## Sc6NiP2 in P-62m
r²SCAN results
mean Bader basin volume (Sc): 13.2 Å³
mean Bader basin volume (Ni): 31.4 Å³
mean Bader basin volume (P): 29.6 Å³

## NaZnAlF6 in P-31c
r²SCAN results
mean Bader basin volume (Na): 8.4 Å³
mean Bader basin volume (Zn): 8.8 Å³
mean Bader basin volume (Al): 3.0 Å³
mean Bader basin volume (F): 14.6 Å³

## Sr2Pd2Sb3 in Cmcm
r2SCAN+rVV10 results
mean Bader basin volume (Sr): 19.2 Å³
mean Bader basin volume (Pd): 21.1 Å³
mean Bader basin volume (Sb): 32.7 Å³

## FeRuIr2 in P4/mmm
r²SCAN results
mean Bader basin volume (Fe): 9.6 Å³
mean Bader basin volume (Ru): 12.7 Å³
mean Bader basin volume (Ir): 15.9 Å³

## ScZr2In in Cmcm
r²SCAN results
mean Bader basin volume (Sc): 13.5 Å³
mean Bader basin volume (Zr): 22.9 Å³
mean Bader basin volume (In): 31.0 Å³

## ScHfN2 in P4/mmm
r²SCAN results
mean Bader basin volume (Sc): 8.7 Å³
mean Bader basin volume (Hf): 11.0 Å³
mean Bader basin volume (N): 13.0 Å³

## Rh3Ga16 in Ccce
r²SCAN results
mean Bader basin volume (Rh): 18.3 Å³
mean Bader basin volume (Ga): 16.4 Å³

## Ti5CSb3 in P6_3/mcm
r²SCAN results
mean Bader basin volume (Ti): 11.1 Å³
mean Bader basin volume (C): 12.9 Å³
mean Bader basin volume (Sb): 27.8 Å³

## Hg3ZrSe2Br6 in P2_1/c
r2SCAN+rVV10 results
mean Bader basin volume (Hg): 24.7 Å³
mean Bader basin volume (Zr): 12.7 Å³
mean Bader basin volume (Se): 28.3 Å³
mean Bader basin volume (Br): 35.3 Å³

## PdCu4Zn4 in I4/mmm
r²SCAN results
mean Bader basin volume (Pd): 16.8 Å³
mean Bader basin volume (Cu): 12.4 Å³
mean Bader basin volume (Zn): 12.1 Å³

## Ca2Pd5Cu2Ag in P4/mbm
r²SCAN results
mean Bader basin volume (Ca): 12.6 Å³
mean Bader basin volume (Pd): 20.0 Å³
mean Bader basin volume (Cu): 13.1 Å³
mean Bader basin volume (Ag): 18.8 Å³

## C20H10O18Sm2 in P-1
r2SCAN+rVV10 results
mean Bader basin volume (Sm): 14.5 Å³
mean Bader basin volume (H): 3.7 Å³
mean Bader basin volume (C): 7.8 Å³
mean Bader basin volume (O): 15.3 Å³

## FrPH2 in Pmmn
r2SCAN+rVV10 results
mean Bader basin volume (Fr): 46.9 Å³
mean Bader basin volume (P): 35.0 Å³
mean Bader basin volume (H): 11.9 Å³

## Tl2TiCl5F in I4mm
r2SCAN+rVV10 results
mean Bader basin volume (Tl): 29.5 Å³
mean Bader basin volume (Ti): 7.8 Å³
mean Bader basin volume (Cl): 27.4 Å³
mean Bader basin volume (F): 16.9 Å³

## Ni2MnPtO8 in P2/m
r2SCAN+U results
mean Bader basin volume (Ni): 7.3 Å³
mean Bader basin volume (Mn): 6.7 Å³
mean Bader basin volume (Pt): 11.4 Å³
mean Bader basin volume (O): 10.3 Å³

## beta-RbMnCl3·2H2O
r2SCAN+U results
mean Bader basin volume (Rb): 27.5 Å³
mean Bader basin volume (Mn): 10.9 Å³
mean Bader basin volume (O): 18.2 Å³
mean Bader basin volume (H): 2.2 Å³
mean Bader basin volume (Cl): 31.8 Å³

## AgSbBr6 in P4_2/m
r2SCAN+rVV10 results
mean Bader basin volume (Ag): 20.5 Å³
mean Bader basin volume (Sb): 15.2 Å³
mean Bader basin volume (Br): 33.5 Å³

## β-Mn2V2O7 in C2/m
r2SCAN+U results
mean Bader basin volume (Mn): 10.3 Å³
mean Bader basin volume (V): 7.2 Å³
mean Bader basin volume (O): 15.0 Å³

## Sc4SnAsSe2 in P2/m
r²SCAN results
mean Bader basin volume (Sc): 11.7 Å³
mean Bader basin volume (Sn): 35.0 Å³
mean Bader basin volume (As): 31.2 Å³
mean Bader basin volume (Se): 30.7 Å³

## CaGeO3 wollastonite in P-1
r²SCAN results
mean Bader basin volume (Ca): 12.3 Å³
mean Bader basin volume (Ge): 8.3 Å³
mean Bader basin volume (O): 17.2 Å³

## CdHCl in P2_1/c
r²SCAN results
mean Bader basin volume (Cd): 25.7 Å³
mean Bader basin volume (H): 8.7 Å³
mean Bader basin volume (Cl): 28.4 Å³

## Pb2Zr3Se8 in C2/m
r2SCAN+rVV10 results
mean Bader basin volume (Pb): 27.0 Å³
mean Bader basin volume (Zr): 13.5 Å³
mean Bader basin volume (Se): 34.3 Å³

## BaAgCrSe3 in P2_1/m
r²SCAN results
mean Bader basin volume (Ag): 18.6 Å³
mean Bader basin volume (Ba): 26.6 Å³
mean Bader basin volume (Cr): 11.6 Å³
mean Bader basin volume (Se): 29.6 Å³

## TlInGeSe3 in P2_1/m
r2SCAN+rVV10 results
mean Bader basin volume (Tl): 30.2 Å³
mean Bader basin volume (In): 16.4 Å³
mean Bader basin volume (Ge): 18.2 Å³
mean Bader basin volume (Se): 31.7 Å³

## Gd2Bi2O7 in Fd-3m
r²SCAN results
mean Bader basin volume (Gd): 15.0 Å³
mean Bader basin volume (Bi): 15.8 Å³
mean Bader basin volume (O): 14.4 Å³

## Hf2Ti4Ge3C3 in C2/c
r²SCAN results
mean Bader basin volume (Hf): 13.0 Å³
mean Bader basin volume (Ti): 9.3 Å³
mean Bader basin volume (Ge): 21.9 Å³
mean Bader basin volume (C): 13.4 Å³

## ScW4Mo5 in P4/mmm
r²SCAN results
mean Bader basin volume (Sc): 10.9 Å³
mean Bader basin volume (W): 16.6 Å³
mean Bader basin volume (Mo): 16.9 Å³

## Pd5Pt5Cu2 in C2/m
r²SCAN results
mean Bader basin volume (Pd): 14.3 Å³
mean Bader basin volume (Pt): 16.5 Å³
mean Bader basin volume (Cu): 10.3 Å³

## Sc2Ru6BC in Fm-3m
r²SCAN results
mean Bader basin volume (Sc): 9.9 Å³
mean Bader basin volume (Ru): 17.0 Å³
mean Bader basin volume (B): 6.8 Å³
mean Bader basin volume (C): 7.2 Å³

## V12AlSb3 in Pmmm
r²SCAN results
mean Bader basin volume (V): 12.6 Å³
mean Bader basin volume (Al): 13.5 Å³
mean Bader basin volume (Sb): 22.6 Å³

## sulphotsumoite (Bi3Te2S)
r2SCAN+rVV10 results
mean Bader basin volume (Bi): 29.3 Å³
mean Bader basin volume (Te): 38.0 Å³
mean Bader basin volume (S): 30.2 Å³

## LaCdAsO in P4/nmm
r²SCAN results
mean Bader basin volume (La): 20.4 Å³
mean Bader basin volume (Cd): 19.5 Å³
mean Bader basin volume (As): 29.5 Å³
mean Bader basin volume (O): 13.8 Å³